Calculated properties

Crystal	Symmetry	Theory	Result
VP2	#191	PBEsol	average volume per atom 12.6 Å3/atom
CaMgPtIn	#36	r2SCAN	imaginary part of the interband dielectric function at 3 eV 11; imaginary part of the interband dielectric function at 5 eV 3.6